Computed values

orthorhombic Pb4O3Br2 in Ccce, no. 68 / HSE06+D3 / volume of the conventional unit cell (36 atoms): 824.8 Å³
rhombohedral PdReF6 in R-3, no. 148 / r2SCAN meta-GGA / volume of the conventional unit cell (hexagonal axes): 327.4 Å³ / number of formula units Z: 3
monoclinic iron oxychloride in P2/c, no. 13 / rVV10 / volume of the conventional unit cell: 97.27 Å³ / number of atoms in the cell: 6
rhombohedral BaLa2Mn in R3m, no. 160 / DFT-LDA (remark: doubtful: it relaxed to a cell whose proportions differ from the given one's by over 8%) / volume of the conventional unit cell (hexagonal axes, 12 atoms): 374.1 Å³
orthorhombic B4P2AsSb in Amm2, no. 38 / GFN1-xTB (tight binding) / volume of the conventional unit cell (16 atoms): 213.8 Å³
rhombohedral Mg2ZrAu2Ga2 in R-3m, no. 166 / SCAN+rVV10 / volume of the conventional unit cell (hexagonal axes): 379.7 Å³ / number of atoms in the cell: 21 / volume per atom: 18.08 Å³
hexagonal Sc3Co in P6_3/mmc, no. 194 / GGA-PBEsol / volume of the conventional unit cell: 147.8 Å³ / number of atoms in the cell: 8
tetragonal TaSiTe in P4/nmm, no. 129 / r²SCAN+D3(BJ) / volume of the conventional unit cell (Z = 2): 124.6 Å³
monoclinic Tl2Ca3O6 in C2, no. 5 / r2SCAN meta-GGA / volume of the conventional unit cell (Z = 2): 328.5 Å³
ThNF in R-3m / r²SCAN+rVV10 / volume of the conventional unit cell (hexagonal axes, Z = 6): 279.9 Å³ / volume per atom: 15.55 Å³
trigonal BiHBrI in P3m1, no. 156 / rev-vdW-DF2 / volume of the conventional unit cell: 414.9 Å³ / number of formula units Z: 4
monoclinic BaSnNb2O8 in C2/m, no. 12 / r2SCAN meta-GGA / volume of the conventional unit cell (24 atoms): 415.2 Å³
cubic Ra2SmBiO6 in Fm-3m, no. 225 / r2SCAN meta-GGA / volume of the conventional unit cell (40 atoms): 677.6 Å³ / volume per atom: 16.94 Å³
orthorhombic silicon phosphide in Cmc2_1, no. 36 / vdW-DF3-opt2 / volume of the conventional unit cell: 976.3 Å³ / number of atoms in the cell: 48
SrAgAsO4 in Cmcm / N12 / volume of the conventional unit cell: 421.4 Å³ / number of atoms in the cell: 28
rhombohedral ferrous chloride in R-3m, no. 166 / rev-vdW-DF2 / volume of the conventional unit cell (hexagonal axes): 183.0 Å³ / number of atoms in the cell: 9 / volume per atom: 20.33 Å³